DFT results

Q: What does r²SCAN give for clinopyroxene CaMgGe2O6?
A: The bulk modulus is 90.4 GPa.

Q: What does r²SCAN give for yttrium indium oxide (Y3InO) (No. 194)?
A: The bulk modulus is 71.8 GPa.

Task: estimate the r²SCAN result for YAgOS (No. 54).
Answer: bulk modulus 80.9 GPa

Task: estimate the r²SCAN result for Sr4Ca3Pd2 (C2/m).
Answer: bulk modulus 19.9 GPa

Q: What does r2SCAN+U give for MnRh2TeO8 (No. 10)?
A: The bulk modulus is 187 GPa.

Q: What does r²SCAN give for titanium ruthenium selenide (Ti3RuSe6) (No. 148)?
A: The bulk modulus is 68.7 GPa.

Task: estimate the r²SCAN result for LaAgOS (No. 100).
Answer: bulk modulus 73.4 GPa

Task: estimate the r²SCAN result for Cs2MgFe(CN)6 (No. 225).
Answer: bulk modulus 54.8 GPa

Task: estimate the r²SCAN result for La4ScZn5 (P4/mmm).
Answer: bulk modulus 51.9 GPa

Task: estimate the r²SCAN result for strontium nickel iridium antimonide (Sr2Ni3IrSb4) (No. 115).
Answer: bulk modulus 88.5 GPa

Q: What does r²SCAN give for bismuth zinc tantalum oxide (Bi3Zn2Ta3O14) (No. 166)?
A: The bulk modulus is 170 GPa.

Task: estimate the r2SCAN+rVV10 result for WMo2Te2Se2S2 (P3m1).
Answer: bulk modulus 34.0 GPa